crystal; space group; theory; result
Be2BrCl3; Cm; rev-vdW-DF2; conventional cell volume (12 atoms) 275.1 Å³
SnZnMn2; Cmcm; r2SCAN+rVV10; "unit cell volume 261.4 Å³; number of atoms in the cell 16"